## MoCo3Si5 (P3m1)
MACE-MPA-0 (machine-learned potential) results
unit-cell volume: 121.9 Å³
number of formula units Z: 1

## Au2O2Pb (No. 15)
r2SCAN+rVV10 results
unit-cell volume: 350.2 Å³
number of formula units Z: 4